Calculated properties

[hybrid DFT (HSE06)] La3ScS6 (Pnnm): cell volume = 938.8 Å³, number of atoms in the cell = 40, volume per atom = 23.47 Å³
[r2SCAN+D3(BJ)-ATM] LuGaTe3 (Cmc21): cell volume (Z = 4) = 663.0 Å³
[DFT (LDA)] Sc3NO3 (R-3m): cell volume (hexagonal axes) = 502.4 Å³, number of formula units Z = 6
[DFT (r2SCAN)] monoclinic Na2GdOsO6 (C2/m): cell volume = 258.8 Å³, number of formula units Z = 2
[DFT-PBE] MnCuZn2 (P4/mmm): cell volume = 53.04 Å³, number of atoms in the cell = 4
[PET-MAD-S 1.6 (machine-learned potential)] rhombohedral Al8AsP3Bi4 (R3m): cell volume (hexagonal axes) = 1262 Å³, number of atoms in the cell = 48, volume per atom = 26.30 Å³
[r2SCAN+rVV10] rhombohedral CaBiBr2 (R-3m): cell volume (hexagonal axes, Z = 6) = 827.5 Å³
[DFT-PBEsol] tetragonal MgCoCu2B (P4/mmm): cell volume = 58.64 Å³, number of formula units Z = 1
[PET-OMat-S (machine-learned potential)] rhombohedral WTiSi2 (R-3m): cell volume (hexagonal axes, Z = 3) = 193.4 Å³, volume per atom = 16.11 Å³
[DFT (r2SCAN)] orthorhombic Mn2Pd5Al (Pbam): cell volume (Z = 2) = 234.6 Å³, volume per atom = 14.66 Å³
[MACE-MPA-0 (machine-learned potential)] Nb (Im-3m): cell volume = 36.50 Å³, number of atoms in the cell = 2
[r2SCAN+rVV10] tetragonal K2CaEuSb2 (P-4m2): cell volume = 238.5 Å³, number of atoms in the cell = 6